DFT results

* La7Mo7O30 (R-3): r2SCAN+U elastic constant (C15) -6.4 GPa
* BaCuS₃ (P2₁, No. 4): r2SCAN+rVV10 elastic constant (C44) 15.4 GPa, elastic constant (C55) 16.6 GPa, elastic constant (C66) 14.4 GPa, elastic constant (C15) 0.8 GPa, elastic constant (C25) 3.2 GPa, elastic constant (C35) -1.2 GPa
* X1 phase YSO: DFT-r2SCAN elastic constant (C46) -14.0 GPa
* Mg₂Y₃ (P4/mmm, No. 123): DFT-r2SCAN elastic constant (C11) 60.9 GPa, elastic constant (C12) 27.8 GPa, elastic constant (C13) 38.5 GPa, elastic constant (C33) 52.7 GPa, elastic constant (C44) 44.4 GPa, elastic constant (C66) 38.1 GPa
* Ga₂Y (P6/mmm, No. 191): DFT-r2SCAN elastic constant (C11) 197 GPa, elastic constant (C12) 59.5 GPa, elastic constant (C13) 30.5 GPa, elastic constant (C33) 129 GPa, elastic constant (C44) 58.4 GPa
* Ca3Fe6Sn2O16 (Pm): r2SCAN+U elastic constant (C11) 252 GPa, elastic constant (C12) 82.0 GPa, elastic constant (C13) 97.0 GPa, elastic constant (C22) 327 GPa, elastic constant (C23) 104 GPa, elastic constant (C33) 259 GPa
* BCoF₅ (C2/c, No. 15): r2SCAN+U elastic constant (C44) 6.0 GPa, elastic constant (C55) 31.9 GPa, elastic constant (C66) 8.0 GPa, elastic constant (C15) 4.6 GPa, elastic constant (C25) 10.4 GPa, elastic constant (C35) -14.7 GPa
* monoclinic thallium gallium disulfide: r2SCAN+rVV10 elastic constant (C44) 4.7 GPa, elastic constant (C55) 4.8 GPa, elastic constant (C66) 34.1 GPa, elastic constant (C15) -0.1 GPa, elastic constant (C25) -0.2 GPa, elastic constant (C35) -0.6 GPa
* O₁₄Pb₅Ti₅ (P1, No. 1): r2SCAN+U elastic constant (C11) 106 GPa, elastic constant (C12) 49.3 GPa, elastic constant (C13) 65.3 GPa, elastic constant (C22) 174 GPa, elastic constant (C23) 62.1 GPa, elastic constant (C33) 207 GPa
* CoCu₄Ni₇ (P3̄m1, No. 164): DFT-r2SCAN elastic constant (C11) 347 GPa, elastic constant (C12) 133 GPa, elastic constant (C13) 112 GPa, elastic constant (C33) 362 GPa, elastic constant (C44) 67.3 GPa, elastic constant (C14) -35.2 GPa
* MgS₂O₆F₂ (magnesium fluorosulfate) (P3̄, No. 147): r2SCAN+rVV10 elastic constant (C15) -1.1 GPa
* HfPd₆Zn₅ (Cmmm, No. 65): DFT-r2SCAN elastic constant (C11) 207 GPa, elastic constant (C12) 136 GPa, elastic constant (C13) 139 GPa, elastic constant (C22) 210 GPa, elastic constant (C23) 141 GPa, elastic constant (C33) 196 GPa
* C₁₁H₉NO₄ (P2₁, No. 4): r2SCAN+rVV10 elastic constant (C46) 2.4 GPa
* AuNi₄Ta (F4̄3m, No. 216): DFT-r2SCAN elastic constant (C11) 364 GPa, elastic constant (C12) 180 GPa, elastic constant (C44) 118 GPa
* C14 Laves phase HoTc₂: DFT-r2SCAN elastic constant (C11) 198 GPa, elastic constant (C12) 193 GPa, elastic constant (C13) 149 GPa, elastic constant (C33) 241 GPa, elastic constant (C44) 6.3 GPa
* Hf₃NNb (Pm3̄m, No. 221): DFT-r2SCAN elastic constant (C11) 265 GPa, elastic constant (C12) 123 GPa, elastic constant (C44) 114 GPa
* AgAs₂CuRb₄ (C2/m, No. 12): r2SCAN+rVV10 elastic constant (C46) -0.4 GPa
* AuSc₃Zn₂ (P4/mmm, No. 123): DFT-r2SCAN elastic constant (C11) 132 GPa, elastic constant (C12) 70.7 GPa, elastic constant (C13) 72.3 GPa, elastic constant (C33) 128 GPa, elastic constant (C44) 68.4 GPa, elastic constant (C66) 70.4 GPa
* La2AuTe (Cmcm): r2SCAN+rVV10 elastic constant (C44) 21.6 GPa, elastic constant (C55) 51.0 GPa, elastic constant (C66) 9.3 GPa
* AgRh₂Sn₄ (R3̄m, No. 166): DFT-r2SCAN elastic constant (C11) 132 GPa, elastic constant (C12) 82.9 GPa, elastic constant (C13) 67.5 GPa, elastic constant (C33) 177 GPa, elastic constant (C44) 36.5 GPa, elastic constant (C14) -3.9 GPa
* Au₄YZn₂ (I4/mmm, No. 139): DFT-r2SCAN elastic constant (C11) 163 GPa, elastic constant (C12) 126 GPa, elastic constant (C13) 81.8 GPa, elastic constant (C33) 216 GPa, elastic constant (C44) 16.6 GPa, elastic constant (C66) 23.5 GPa
* α′-gallium(III) sulfide (Cc, No. 9): DFT-r2SCAN elastic constant (C11) 59.6 GPa, elastic constant (C12) 19.4 GPa, elastic constant (C13) 16.8 GPa, elastic constant (C22) 64.3 GPa, elastic constant (C23) 21.9 GPa, elastic constant (C33) 113 GPa
* margarite (Al₄CaH₂O₁₂Si₂): DFT-r2SCAN elastic constant (C11) 230 GPa, elastic constant (C12) 86.5 GPa, elastic constant (C13) 56.6 GPa, elastic constant (C22) 224 GPa, elastic constant (C23) 51.8 GPa, elastic constant (C33) 176 GPa
* Rh₅ScY₄ (P4/mmm, No. 123): DFT-r2SCAN elastic constant (C11) 171 GPa, elastic constant (C12) 89.2 GPa, elastic constant (C13) 103 GPa, elastic constant (C33) 169 GPa, elastic constant (C44) 39.9 GPa, elastic constant (C66) 39.0 GPa